crystal & symmetry & theory & result \\
\hline
monoclinic YAuGa & C2/m & DFT (r2SCAN) & electrons per atom (filled shells, Ga 4p) 2.6; band centre from the Fermi level (filled shells, Ga 4p) -2.71 eV \\
rhombohedral Sc$_{4}$PdCu$_{2}$In & R$\bar{3}$m & DFT (r2SCAN) & electrons per atom (filled shells, In 5s) 1.3; band centre from the Fermi level (filled shells, In 5s) -6.15 eV; electrons per atom (filled shells, In 5p) 2.9; band centre from the Fermi level (filled shells, In 5p) -2.36 eV \\
cubic EuPdH$_{3}$ & Pm$\bar{3}$m & DFT (r2SCAN) & electrons per atom (filled shells, Eu 5d) 1.5; band centre from the Fermi level (filled shells, Eu 5d) -4.41 eV; electrons per atom (filled shells, Eu 4f) 6.9; band centre from the Fermi level (filled shells, Eu 4f) -0.27 eV; electrons per atom (filled shells, Pd 4d) 9.2; band centre from the Fermi level (filled shells, Pd 4d) -3.90 eV \\
Ti3NbAl2C2 & P3m1 & DFT (r2SCAN) & electrons per atom (filled shells, C 2p) 3.3; band centre from the Fermi level (filled shells, C 2p) -3.60 eV \\
Ba(O2)2 & C2 & DFT (r2SCAN) & electrons per atom (filled shells, Ba 5p) 6.0; band centre from the valence band top (filled shells, Ba 5p) -11.93 eV; electrons per atom (filled shells, O 2p) 4.2; band centre from the valence band top (filled shells, O 2p) -4.44 eV \\
C15H15ClN2O3 & P-1 & r2SCAN+rVV10 & electrons per atom (filled shells, C 2p) 2.7; band centre from the valence band top (filled shells, C 2p) -4.45 eV; electrons per atom (filled shells, H 1s) 0.7; band centre from the valence band top (filled shells, H 1s) -4.66 eV; electrons per atom (filled shells, O 2p) 4.6; band centre from the valence band top (filled shells, O 2p) -3.05 eV \\
monoclinic BaSrSn$_{4}$ & P2/m & DFT (r2SCAN) & electrons per atom (filled shells, Ba 5p) 5.9; band centre from the Fermi level (filled shells, Ba 5p) -14.55 eV; electrons per atom (filled shells, Sn 5s) 1.5; band centre from the Fermi level (filled shells, Sn 5s) -7.78 eV; electrons per atom (filled shells, Sn 5p) 3.1; band centre from the Fermi level (filled shells, Sn 5p) -2.86 eV \\
C6H8N2O2S & P-1 & r2SCAN+rVV10 & electrons per atom (filled shells, C 2p) 2.5; band centre from the valence band top (filled shells, C 2p) -5.33 eV; electrons per atom (filled shells, H 1s) 0.6; band centre from the valence band top (filled shells, H 1s) -5.13 eV; electrons per atom (filled shells, O 2p) 4.6; band centre from the valence band top (filled shells, O 2p) -3.63 eV \\
ErIrGe & Pnma & DFT (r2SCAN) & electrons per atom (filled shells, Er 5d) 2.2; band centre from the Fermi level (filled shells, Er 5d) -2.88 eV; electrons per atom (filled shells, Ir 5d) 8.0; band centre from the Fermi level (filled shells, Ir 5d) -2.97 eV; electrons per atom (filled shells, Ge 4s) 1.3; band centre from the Fermi level (filled shells, Ge 4s) -9.56 eV \\
hexagonal Ti$_{5}$AlSb$_{3}$ & P6$_{3}$/mcm & DFT (r2SCAN) & electrons per atom (filled shells, Sb 5p) 3.6; band centre from the Fermi level (filled shells, Sb 5p) -4.07 eV \\
trigonal TlInSiF$_{6}$ & P3m1 & DFT (r2SCAN) & electrons per atom (filled shells, In 5p) 0.4; band centre from the valence band top (filled shells, In 5p) -4.24 eV; electrons per atom (filled shells, Si 3p) 0.7; band centre from the valence band top (filled shells, Si 3p) -6.20 eV; electrons per atom (filled shells, F 2p) 5.6; band centre from the valence band top (filled shells, F 2p) -4.13 eV \\
Sc11Fe4Ga9 & Cmmm & DFT (r2SCAN) & electrons per atom (filled shells, Ga 4p) 2.5; band centre from the Fermi level (filled shells, Ga 4p) -2.40 eV \\
ScZrRuAg & P4mm & DFT (r2SCAN) & electrons per atom (filled shells, Sc 3d) 1.8; band centre from the Fermi level (filled shells, Sc 3d) -2.09 eV; electrons per atom (filled shells, Zr 4d) 3.0; band centre from the Fermi level (filled shells, Zr 4d) -2.45 eV; electrons per atom (filled shells, Ru 4d) 7.4; band centre from the Fermi level (filled shells, Ru 4d) -2.61 eV \\
orthorhombic La$_{2}$OTe$_{2}$ & Ibam & r2SCAN+rVV10 & electrons per atom (filled shells, La 5d) 1.6; band centre from the valence band top (filled shells, La 5d) -3.06 eV; electrons per atom (filled shells, La 4f) 0.2; band centre from the valence band top (filled shells, La 4f) -2.09 eV; electrons per atom (filled shells, O 2p) 4.7; band centre from the valence band top (filled shells, O 2p) -3.87 eV \\
rhombohedral YHf$_{2}$Co$_{9}$ & R$\bar{3}$m & DFT (r2SCAN) & electrons per atom (filled shells, Y 4d) 2.4; band centre from the Fermi level (filled shells, Y 4d) -2.83 eV; electrons per atom (filled shells, Hf 5d) 3.2; band centre from the Fermi level (filled shells, Hf 5d) -2.78 eV; electrons per atom (filled shells, Co 3d) 7.8; band centre from the Fermi level (filled shells, Co 3d) -2.61 eV \\
tetragonal Sr$_{2}$Rh$_{4}$ZnSb$_{3}$ & P$\bar{4}$m2 & DFT (r2SCAN) & electrons per atom (filled shells, Sb 5p) 3.6; band centre from the Fermi level (filled shells, Sb 5p) -3.71 eV \\
La5P4O & I4 & r2SCAN+rVV10 & electrons per atom (filled shells, O 2p) 4.8; band centre from the Fermi level (filled shells, O 2p) -4.20 eV \\
tetragonal ThPuS$_{4}$ & P4/mmm & DFT (r2SCAN) & electrons per atom (filled shells, Th 6d) 2.1; electrons per atom (filled shells, Th 5f) 0.7; band centre from the valence band top (filled shells, Th 5f) -1.50 eV; electrons per atom (filled shells, Pu 6d) 2.2; electrons per atom (filled shells, Pu 5f) 5.1; band centre from the valence band top (filled shells, Pu 5f) -1.30 eV \\
C10H18N2O8Zn & P21/c & r2SCAN+rVV10 & electrons per atom (filled shells, N 2p) 2.9; band centre from the valence band top (filled shells, N 2p) -5.16 eV; electrons per atom (filled shells, H 1s) 0.6; band centre from the valence band top (filled shells, H 1s) -6.29 eV; electrons per atom (filled shells, Zn 3d) 10; band centre from the valence band top (filled shells, Zn 3d) -4.69 eV \\
monoclinic Ta$_{2}$V$_{3}$Mo$_{6}$ & C2/m & DFT (r2SCAN) & electrons per atom (filled shells, Ta 5d) 4.1; band centre from the Fermi level (filled shells, Ta 5d) -2.06 eV; electrons per atom (filled shells, V 3d) 3.8; band centre from the Fermi level (filled shells, V 3d) -1.53 eV; electrons per atom (filled shells, Mo 4d) 5.3; band centre from the Fermi level (filled shells, Mo 4d) -2.45 eV \\
triclinic C$_{14}$H$_{18}$CoN$_{12}$O$_{8}$ & P$\bar{1}$ & r2SCAN+rVV10 & electrons per atom (filled shells, N 2p) 3.0; band centre from the valence band top (filled shells, N 2p) -5.32 eV; electrons per atom (filled shells, H 1s) 0.5; band centre from the valence band top (filled shells, H 1s) -7.38 eV \\
Pd4CuInP & P4/mmm & DFT (r2SCAN) & electrons per atom (filled shells, In 5p) 2.2; band centre from the Fermi level (filled shells, In 5p) -4.03 eV; electrons per atom (filled shells, P 3p) 3.5; band centre from the Fermi level (filled shells, P 3p) -5.50 eV \\
tetragonal TiPd$_{9}$Te$_{2}$ & P4/mmm & DFT (r2SCAN) & electrons per atom (filled shells, Te 5p) 3.9; band centre from the Fermi level (filled shells, Te 5p) -4.95 eV \\
Ni4GeVO8 & I-4m2 & r2SCAN+U & electrons per atom (filled shells, V 3d) 3.0; band centre from the valence band top (filled shells, V 3d) -3.85 eV; electrons per atom (filled shells, O 2p) 5.1; band centre from the valence band top (filled shells, O 2p) -4.69 eV \\
Cu2TiTe3 & C2/m & DFT (r2SCAN) & electrons per atom (filled shells, Cu 3d) 9.8; band centre from the Fermi level (filled shells, Cu 3d) -3.05 eV; electrons per atom (filled shells, Ti 3d) 2.8; band centre from the Fermi level (filled shells, Ti 3d) -2.31 eV; electrons per atom (filled shells, Te 5s) 1.8; band centre from the Fermi level (filled shells, Te 5s) -11.74 eV \\
trigonal Cs$_{3}$Ca$_{2}$PuCl$_{9}$ & P$\bar{3}$m1 & r2SCAN+U & electrons per atom (filled shells, Cs 5p) 6.0; band centre from the valence band top (filled shells, Cs 5p) -10.91 eV; electrons per atom (filled shells, Pu 6d) 1.0; band centre from the valence band top (filled shells, Pu 6d) -6.18 eV; electrons per atom (filled shells, Pu 5f) 6.0; band centre from the valence band top (filled shells, Pu 5f) -0.35 eV \\
rhombohedral Pb$_{6}$Bi$_{2}$Po$_{2}$S$_{7}$ & R$\bar{3}$m & r2SCAN+rVV10 & electrons per atom (filled shells, Po 6p) 4.2; band centre from the valence band top (filled shells, Po 6p) -2.20 eV; electrons per atom (filled shells, S 3p) 4.7; band centre from the valence band top (filled shells, S 3p) -2.68 eV \\
orthorhombic Hf$_{3}$AuC & Cmcm & DFT (r2SCAN) & electrons per atom (filled shells, Hf 5d) 3.0; band centre from the Fermi level (filled shells, Hf 5d) -2.49 eV; electrons per atom (filled shells, Au 5d) 9.4; band centre from the Fermi level (filled shells, Au 5d) -5.56 eV; electrons per atom (filled shells, C 2p) 3.4; band centre from the Fermi level (filled shells, C 2p) -3.44 eV \\
tetragonal AgInBi$_{2}$ & P4/mmm & r2SCAN+rVV10 & electrons per atom (filled shells, Ag 4d) 9.8; band centre from the Fermi level (filled shells, Ag 4d) -5.13 eV; electrons per atom (filled shells, In 5s) 1.6; band centre from the Fermi level (filled shells, In 5s) -4.41 eV; electrons per atom (filled shells, In 5p) 1.5; electrons per atom (filled shells, Bi 6s) 1.9 \\
monoclinic K$_{2}$MoO$_{3}$(SeO$_{3}$) & P2$_{1}$/c & DFT (r2SCAN) & electrons per atom (filled shells, K 3p) 6.0; band centre from the valence band top (filled shells, K 3p) -11.31 eV; electrons per atom (filled shells, Mo 4d) 3.4; band centre from the valence band top (filled shells, Mo 4d) -3.78 eV; electrons per atom (filled shells, Se 4p) 2.1; band centre from the valence band top (filled shells, Se 4p) -4.37 eV \\
rhombohedral LaAgAl$_{4}$Ge$_{2}$ & R$\bar{3}$m & DFT (r2SCAN) & electrons per atom (filled shells, La 5d) 2.1; band centre from the Fermi level (filled shells, La 5d) -2.86 eV; electrons per atom (filled shells, La 4f) 0.2; band centre from the Fermi level (filled shells, La 4f) -1.94 eV; electrons per atom (filled shells, Ag 4d) 9.6; band centre from the Fermi level (filled shells, Ag 4d) -6.93 eV \\
tetragonal Sc$_{2}$Au$_{2}$Sn & P4/mbm & DFT (r2SCAN) & electrons per atom (filled shells, Sc 3d) 1.9; band centre from the Fermi level (filled shells, Sc 3d) -2.51 eV; electrons per atom (filled shells, Au 5d) 9.6; band centre from the Fermi level (filled shells, Au 5d) -5.52 eV; electrons per atom (filled shells, Sn 5s) 1.5; band centre from the Fermi level (filled shells, Sn 5s) -7.70 eV \\